Task: estimate the PBEsol, quasi-harmonic to first order result for AgLi2Cl3 (P-3m1).
Answer: mean linear thermal expansivity at 300 K calculated with the PBEsol functional 41.8 ppm/K, PBEsol Grüneisen parameter γ at 300 K 2.08 and αV BT (300 K, PBEsol) 4.55 MPa/K